crystal & symmetry & system & method & remark & result \\
\hline
Fe2Cr3Se8 & R3m & - & DFT-PBEsol & - & volume 20 Å3/atom \\
Sc3TiFe8 & R3m & - & DFT (r2SCAN) & - & formation energy per atom -0.2 eV atom⁻¹ \\
CuBO2 & I-42d & V_B & r2SCAN with HSE06 band edges & - & unpaired electron count at charge -2 1; unpaired electron count at charge -3 0.00 \\
Ti2Ni2AlBi & I-42d & C_Bi & r2SCAN with HSE06 band edges & further charges may be stable & no-phonon line energy for electron trapping by the defect in charge state 0 0.44 eV; Franck–Condon relaxation energy on electron trapping by the 0 charge state 0.30 eV; average phonon energy for electron capture in charge state 0 20 meV; lower limit on the Huang–Rhys factor for electron capture by a center of charge 0 15.2; classical nonradiative multiphonon (NMP) barrier for electron capture in charge state 0 0.01 eV \\
RbLiWO4 & I-4 & - & hybrid DFT (HSE06) & - & formation energy per atom -2.3 eV atom⁻¹ \\
YTiInAl & P4mm & on the lattice of YScInAl & DFT (LDA) & - & mean density of states in a window of roughly ±0.2 eV centred on E_F 1.050 states/eV per atom; mean Fermi speed 2.182 10⁵ m/s; near-E_F spin polarization 14.17 %; largest atomic spin magnetic moment 0.489 μB \\
MgAuGa3 & P21/m & - & DFT (r2SCAN) & - & spectral width of the hyperbolic regime 0.00 eV; avg. Im ε_inter for λ from 800 to 2500 nm 66 \\
La2Cu6P3 & P-62m & - & DFT (r2SCAN) & - & nearest-neighbour bond length d(Cu–P) 2.34 Å; nearest-neighbour bond length d(La–Cu) 3.04 Å \\
RbPbIBr2 & P4/mbm & - & r2SCAN+rVV10 & - & energy separation between the two highest valence bands 0.85 eV \\
Sc2ZrCo & Cmcm & - & DFT (r2SCAN) & - & elastic constant C11 134 GPa; elastic constant C12 62.5 GPa; elastic constant C13 51.2 GPa; elastic constant C22 135 GPa; elastic constant C23 48.3 GPa; elastic constant C33 117 GPa \\
Sr2Ca2Mg2P2BiSb & Cm & - & hybrid DFT (HSE06) & - & min. optical phonon freq. at Γ (imag. as negative) 48.08 cm-1 \\
P63/mmc K3Bi(10-11) on P-1 In4Sn3O12(01-1) & - & - & r2SCAN+rVV10 & - & work of interfacial separation 0.997 J/m2; minimum atom–atom distance between film and substrate 2.47 Å; interface dipole Δ -2.90 eV \\